At the r2SCAN+rVV10 level, Ta₃SBr₇ (Cm) (for T = 300 K) shows a frequency ω at which the normalized cumulative κL of 100 nm grains reaches 50% of 42 cm⁻¹ and a frequency ω at which the normalized cumulative κL of 100 nm grains reaches 90% of 111 cm⁻¹. According to DFT (r2SCAN), α-cadmium sulfate (for T = 300 K) has a frequency ω at which the normalized cumulative κL of 100 nm grains reaches 50% of 72 cm⁻¹. At the r2SCAN+U level, InCrF6 (R-3) (at 300 K) shows a frequency ω at which the normalized cumulative κL of 100 nm grains reaches 50% of 65 cm⁻¹ and a frequency ω at which the normalized cumulative κL of 100 nm grains reaches 90% of 186 cm⁻¹. According to r2SCAN+U, SrNi₂V₂O₈ (I4₁cd) (for T = 600 K) has a frequency ω at which the normalized cumulative κL of 100 nm grains reaches 50% of 55 cm⁻¹ and a frequency ω at which the normalized cumulative κL of 100 nm grains reaches 90% of 268 cm⁻¹. At the DFT (r2SCAN) level, MgP (P42/mnm) (at 300 K) shows a frequency ω at which the normalized cumulative κL of 100 nm grains reaches 50% of 100 cm⁻¹ and a frequency ω at which the normalized cumulative κL of 100 nm grains reaches 90% of 241 cm⁻¹. According to r2SCAN+rVV10, MnV₂Se₄S₂ (R3m) (for T = 600 K) has a frequency ω at which the normalized cumulative κL of 100 nm grains reaches 50% of 86 cm⁻¹ and a frequency ω at which the normalized cumulative κL of 100 nm grains reaches 90% of 150 cm⁻¹. According to DFT (r2SCAN), half-Heusler GdNiBi (for T = 300 K) has a frequency ω at which the normalized cumulative κL of 100 nm grains reaches 50% of 74 cm⁻¹ and a frequency ω at which the normalized cumulative κL of 100 nm grains reaches 90% of 119 cm⁻¹. At the DFT (r2SCAN) level, MgCd3O4 (P-43m) (at 300 K) shows a frequency ω at which the normalized cumulative κL of 100 nm grains reaches 50% of 62 cm⁻¹ and a frequency ω at which the normalized cumulative κL of 100 nm grains reaches 90% of 113 cm⁻¹.